Computed values

Calculations on tetragonal C4H12AuN [P4/nmm] with r²SCAN+rVV10 yield a cell volume of 300.2 Å³ and a number of formula units Z of 2.
Calculations on monoclinic CsTlSiS3 [C2/m] with r²SCAN+rVV10 yield a cell volume (24 atoms) of 708.2 Å³.
Calculations on orthorhombic La3TiAl2O9 [Cmmm] with WC yield a cell volume (Z = 2) of 338.3 Å³ and a volume per atom of 11.28 Å³.
Calculations on hexagonal KPtH3 [P63/mmc] with r2SCAN meta-GGA yield a cell volume (Z = 2) of 148.3 Å³.
With DFT (PBE), we obtain for MnSe [Pnma] a cell volume (Z = 4) of 116.0 Å³.
With BEEF-vdW, we obtain for cubic Co4Al3Ga5 [P-43m] a cell volume of 183.2 Å³ and a number of formula units Z of 1.
Calculations on tetragonal Cd5Se4Te [I-4m2] with optB88-vdW yield a cell volume (20 atoms) of 624.9 Å³.
With r2SCAN meta-GGA, we obtain for rhombohedral LiMg3ScO5 [R3m] a cell volume (hexagonal axes) of 298.8 Å³ and a number of atoms in the cell of 30.
Calculations on triclinic BaAg2SnSe3Te [P1] with MS-B86bl yield a cell volume (8 atoms) of 250.7 Å³.
With r2SCAN meta-GGA, we obtain for orthorhombic Ga (gallium) [Cmcm] a cell volume of 72.70 Å³, a number of atoms in the cell of 4 and a volume per atom of 18.17 Å³.
Calculations on CsCl-type calcium telluride with r²SCAN+rVV10 yield a cell volume of 59.18 Å³ and a number of formula units Z of 1.
With DFT-LDA, we obtain for monoclinic InGaSTe [Pm] a cell volume of 202.2 Å³ and a number of formula units Z of 2.